KInTe2 (space group I4/mcm), at 300 K by r2SCAN+rVV10 → cubic forces at classical thermal displacements percent of harmonic 23, four phonon percent of heat carrying phonons scattering 13, tunnelling percent of conductivity 3
La6CrGe2S14 (space group P1), at 300 K by DFT (r2SCAN) → cubic forces at classical thermal displacements percent of harmonic 18, four phonon percent of heat carrying phonons scattering 11, tunnelling percent of conductivity 15